Computed values

Within BEEF-vdW, the (110) surface of ZrAg2In [Fm-3m] (9.5 Å film) is found to have an electronic density of states near the Fermi level (within about 0.2 eV) of 0.685 states/eV per atom.
P4/nmm AgLaOS(001) deposited on I-42d AgGaS<sub>2</sub>(101) was studied in r2SCAN+rVV10 with HSE06 band edges, where its valence band offset (AgLaOS relative to AgGaS<sub>2</sub>) equals 0.333 eV and its conduction band offset (AgLaOS relative to AgGaS<sub>2</sub>) equals 0.456 eV.
Within DFT-r2SCAN, BaSn [I4<sub>1</sub>/amd, tetragonal] is found to have an interband contribution to ε<sub>2</sub> at 0.5 eV of 15, an interband contribution to ε<sub>2</sub> at 0.75 eV of 15, an interband contribution to ε<sub>2</sub> at 1 eV of 6.1, an interband contribution to ε<sub>2</sub> at 1.25 eV of 5.3, an interband contribution to ε<sub>2</sub> at 1.5 eV of 7.6 and an interband contribution to ε<sub>2</sub> at 2 eV of 14.
Within DFT-r2SCAN, Sr<sub>3</sub>Ag<sub>2</sub>Sn<sub>7</sub> [P2/m, monoclinic] is found to have a Fermi-level density of states g(E<sub>F</sub>) in the presence of SOC of 0.33 per eV per atom.
Zn<sub>2</sub>(SO<sub>3</sub>)(SO<sub>4</sub>) [P-1, triclinic] was studied in DFT-r2SCAN, where its shortest S–O bond length equals 1.43 angstrom and its shortest Zn–O bond length equals 1.96 angstrom.
Within r2SCAN+rVV10 with HSE06 band edges, Fm-3m Ca(100) deposited on R-3m Ba<sub>3</sub>Nb<sub>2</sub>O<sub>8</sub>(01-12), lattice match 2 (remark: this method failed a lab check: a barrier's change between two metals on one substrate) is found to have a Schottky barrier to the conduction band of 0.443 eV and a Schottky barrier to the valence band of 5.75 eV.
Within DFT-HSE06, a Cl dopant on an O site (ClO) in amorphous La<sub>18.18</sub>Hf<sub>18.18</sub>O<sub>63.64</sub> (mean over sites, Fermi level at the valence band's top, against Cl2 molecules and O2 molecules) (remark: this method failed its lab check; a learned potential made the glass; the carrier often lies away from the defect) is found to have a defect formation energy E<sub>f</sub> in the 0 charge state of 3.14 eV and a defect formation energy E<sub>f</sub> in the -1 charge state of 7.75 eV.
Within DFT-r2SCAN, La<sub>4</sub>Ni<sub>2</sub>N [C2/m, monoclinic] is found to have a cell volume per atom of 23 Å³/atom.